hexagonal Mg2Ti3B2O4 (P-6m2, No. 187)
functional: r²SCAN, harmonic
upper-to-lower edge frequency ratio of the lowest phonon band gap (r2SCAN, 1 if no gap): 1
zero-point energy (ZPE) calculated with r2SCAN: 82.3 meV atom⁻¹
vibrational contribution to the entropy at 298 K using the r²SCAN functional: 139 J/(mol K)

ThIrSi (P63/mmc)
functional: r²SCAN, harmonic
upper-to-lower edge frequency ratio of the lowest phonon band gap (r2SCAN, 1 if no gap): 1.57
zero-point energy (ZPE) calculated with r2SCAN: 27.4 meV atom⁻¹
vibrational contribution to the entropy at 298 K using the r²SCAN functional: 125.1 J/(mol K)

B1 ScN
functional: r²SCAN, harmonic
upper-to-lower edge frequency ratio of the lowest phonon band gap (r2SCAN, 1 if no gap): 1
upper limit of the r2SCAN phonon spectrum: 673 cm^-1
softest optical mode frequency at the Γ point (r2SCAN, negative for an unstable mode): 300 cm^-1
molar heat capacity at constant volume at 298 K (harmonic, r²SCAN): 37.4 J/(mol K)
measured: heat capacity = 37.1 J/(mol K) (298.15 K)

trigonal Li2ThSb2 (P-3m1, No. 164)
functional: r²SCAN+rVV10, harmonic
upper-to-lower edge frequency ratio of the lowest phonon band gap (r2SCAN, 1 if no gap): 1.78
zero-point energy (ZPE) calculated with r2SCAN: 33.1 meV atom⁻¹
vibrational contribution to the entropy at 298 K using the r²SCAN functional: 172.0 J/(mol K)

LaIrGe (I41md), element: Ge
functional: r²SCAN, harmonic
upper-to-lower edge frequency ratio of the lowest phonon band gap (r2SCAN, 1 if no gap): 1.4
zero-point energy (ZPE) calculated with r2SCAN: 22.6 meV atom⁻¹
vibrational contribution to the entropy at 298 K using the r²SCAN functional: 126.6 J/(mol K)
mean vibration frequency of germanium atoms with the r²SCAN meta-GGA: 179 cm^-1
r²SCAN average force constant of germanium: 155 N/m
1D u_rms(Ge) at 0 K (r2SCAN): 0.0406 Å

rhombohedral InNbF6 (R-3, No. 148)
functional: r²SCAN+rVV10, harmonic
upper-to-lower edge frequency ratio of the lowest phonon band gap (r2SCAN, 1 if no gap): 1.08
zero-point energy (ZPE) calculated with r2SCAN: 46.5 meV atom⁻¹
vibrational contribution to the entropy at 298 K using the r²SCAN functional: 268.0 J/(mol K)

B2 ScPt (Pm-3m)
functional: r²SCAN, harmonic
upper-to-lower edge frequency ratio of the lowest phonon band gap (r2SCAN, 1 if no gap): 1.57
zero-point energy (ZPE) calculated with r2SCAN: 23.9 meV atom⁻¹
vibrational contribution to the entropy at 298 K using the r²SCAN functional: 88.6 J/(mol K)

tetragonal Li8Ca3MgF16 (P4/nmm, No. 129)
functional: r²SCAN, harmonic
upper-to-lower edge frequency ratio of the lowest phonon band gap (r2SCAN, 1 if no gap): 1
zero-point energy (ZPE) calculated with r2SCAN: 57.2 meV atom⁻¹
vibrational contribution to the entropy at 298 K using the r²SCAN functional: 557 J/(mol K)

monoclinic PdBr2 (C2/m, No. 12)
functional: r²SCAN+rVV10, harmonic
upper-to-lower edge frequency ratio of the lowest phonon band gap (r2SCAN, 1 if no gap): 1.19
zero-point energy (ZPE) calculated with r2SCAN: 24.8 meV atom⁻¹
vibrational contribution to the entropy at 298 K using the r²SCAN functional: 125.4 J/(mol K)
measured: PdBr2 (P21/c): standard entropy = 125 J/(mol K) (298 K, transpiration)

LiAl(CN2)2 (Pbcn)
functional: r²SCAN+D4, harmonic
upper-to-lower edge frequency ratio of the lowest phonon band gap (r2SCAN, 1 if no gap): 1.02
zero-point energy (ZPE) calculated with r2SCAN: 116.2 meV atom⁻¹
vibrational contribution to the entropy at 298 K using the r²SCAN functional: 103.2 J/(mol K)

monoclinic PbGeF8 (C2/m, No. 12)
functional: r²SCAN+rVV10, harmonic
upper-to-lower edge frequency ratio of the lowest phonon band gap (r2SCAN, 1 if no gap): 1.15
zero-point energy (ZPE) calculated with r2SCAN: 55.3 meV atom⁻¹
vibrational contribution to the entropy at 298 K using the r²SCAN functional: 255 J/(mol K)

orthorhombic SbO2F (Pnma, No. 62)
functional: r²SCAN+rVV10, harmonic
upper-to-lower edge frequency ratio of the lowest phonon band gap (r2SCAN, 1 if no gap): 1.01
zero-point energy (ZPE) calculated with r2SCAN: 71.2 meV atom⁻¹
vibrational contribution to the entropy at 298 K using the r²SCAN functional: 75.6 J/(mol K)

perovskite CaNiH3
functional: r²SCAN, harmonic
upper-to-lower edge frequency ratio of the lowest phonon band gap (r2SCAN, 1 if no gap): 2.69
zero-point energy (ZPE) calculated with r2SCAN: 120.7 meV atom⁻¹
vibrational contribution to the entropy at 298 K using the r²SCAN functional: 64.5 J/(mol K)
molar heat capacity at constant volume at 298 K (harmonic, r²SCAN): 63.5 J/(mol K)
ω_tilt of the octahedra in r2SCAN (< 0 if imaginary): 695 cm^-1

cubic Ba2HfTiO6 (Fm-3m, No. 225)
functional: r²SCAN, harmonic
upper-to-lower edge frequency ratio of the lowest phonon band gap (r2SCAN, 1 if no gap): 1.34
zero-point energy (ZPE) calculated with r2SCAN: 55.1 meV atom⁻¹
vibrational contribution to the entropy at 298 K using the r²SCAN functional: 233 J/(mol K)

monoclinic Na7Lu8CuS16 (Cm, No. 8), element: Cu
functional: r²SCAN, harmonic
upper-to-lower edge frequency ratio of the lowest phonon band gap (r2SCAN, 1 if no gap): 1
zero-point energy (ZPE) calculated with r2SCAN: 34.1 meV atom⁻¹
vibrational contribution to the entropy at 298 K using the r²SCAN functional: 1014 J/(mol K)
mean vibration frequency of copper atoms with the r²SCAN meta-GGA: 110 cm^-1
r²SCAN average force constant of copper: 56 N/m
1D u_rms(Cu) at 0 K (r2SCAN): 0.0532 Å

hexagonal CdTe
functional: r²SCAN, harmonic
upper-to-lower edge frequency ratio of the lowest phonon band gap (r2SCAN, 1 if no gap): 1
upper limit of the r2SCAN phonon spectrum: 163 cm^-1
softest optical mode frequency at the Γ point (r2SCAN, negative for an unstable mode): 28 cm^-1
molar heat capacity at constant volume at 298 K (harmonic, r²SCAN): 48.8 J/(mol K)
mean vibration frequency of tellurium atoms with the r²SCAN meta-GGA: 105 cm^-1
1D u_rms(Te) at 298 K (r2SCAN): 0.132 Å
measured: CdTe (zincblende, F-43m): heat capacity = 50.2 J/(mol K) (298.15 K)

monoclinic IO2 (P21/c, No. 14)
functional: r²SCAN+rVV10, harmonic
upper-to-lower edge frequency ratio of the lowest phonon band gap (r2SCAN, 1 if no gap): 1.07
zero-point energy (ZPE) calculated with r2SCAN: 59.3 meV atom⁻¹
vibrational contribution to the entropy at 298 K using the r²SCAN functional: 2.93 k_B per atom

orthorhombic ScRuSb (Pnma, No. 62), element: Sb
functional: r²SCAN, harmonic
upper-to-lower edge frequency ratio of the lowest phonon band gap (r2SCAN, 1 if no gap): 1
zero-point energy (ZPE) calculated with r2SCAN: 31.8 meV atom⁻¹
vibrational contribution to the entropy at 298 K using the r²SCAN functional: 97.2 J/(mol K)
mean vibration frequency of antimony atoms with the r²SCAN meta-GGA: 159 cm^-1
r²SCAN average force constant of antimony: 214 N/m
1D u_rms(Sb) at 0 K (r2SCAN): 0.0332 Å

half-Heusler HfCoSb, element: Sb
functional: r²SCAN, harmonic
upper-to-lower edge frequency ratio of the lowest phonon band gap (r2SCAN, 1 if no gap): 1.04
zero-point energy (ZPE) calculated with r2SCAN: 32.3 meV atom⁻¹
vibrational contribution to the entropy at 298 K using the r²SCAN functional: 95.7 J/(mol K)
mean vibration frequency of antimony atoms with the r²SCAN meta-GGA: 163 cm^-1
r²SCAN average force constant of antimony: 206 N/m
1D u_rms(Sb) at 0 K (r2SCAN): 0.0309 Å

trigonal MgBe2N2 (P-3m1, No. 164)
functional: r²SCAN, harmonic
upper-to-lower edge frequency ratio of the lowest phonon band gap (r2SCAN, 1 if no gap): 1
zero-point energy (ZPE) calculated with r2SCAN: 104.6 meV atom⁻¹
vibrational contribution to the entropy at 298 K using the r²SCAN functional: 42.5 J/(mol K)
molar heat capacity at constant volume at 298 K (harmonic, r²SCAN): 71.0 J/(mol K)

orthorhombic Ba2PdRhN2 (Pmmm, No. 47)
functional: r²SCAN, harmonic
upper-to-lower edge frequency ratio of the lowest phonon band gap (r2SCAN, 1 if no gap): 1.16
zero-point energy (ZPE) calculated with r2SCAN: 43.9 meV atom⁻¹
vibrational contribution to the entropy at 298 K using the r²SCAN functional: 194.4 J/(mol K)

trigonal LiMg3S2Br3 (P3m1, No. 156)
functional: r²SCAN+rVV10, harmonic
upper-to-lower edge frequency ratio of the lowest phonon band gap (r2SCAN, 1 if no gap): 1.15
zero-point energy (ZPE) calculated with r2SCAN: 36.7 meV atom⁻¹
vibrational contribution to the entropy at 298 K using the r²SCAN functional: 288.9 J/(mol K)
molar heat capacity at constant volume at 298 K (harmonic, r²SCAN): 204.3 J/(mol K)

LiBeGe (P4/nmm), element: Ge
functional: r²SCAN, harmonic
upper-to-lower edge frequency ratio of the lowest phonon band gap (r2SCAN, 1 if no gap): 1.38
zero-point energy (ZPE) calculated with r2SCAN: 50.3 meV atom⁻¹
vibrational contribution to the entropy at 298 K using the r²SCAN functional: 72.0 J/(mol K)
mean vibration frequency of germanium atoms with the r²SCAN meta-GGA: 140 cm^-1
r²SCAN average force constant of germanium: 114 N/m
1D u_rms(Ge) at 0 K (r2SCAN): 0.0466 Å

Cs4BaI6 (P4/mmm)
functional: r²SCAN+rVV10, harmonic
upper-to-lower edge frequency ratio of the lowest phonon band gap (r2SCAN, 1 if no gap): 1
zero-point energy (ZPE) calculated with r2SCAN: 10.7 meV atom⁻¹
vibrational contribution to the entropy at 298 K using the r²SCAN functional: 640 J/(mol K)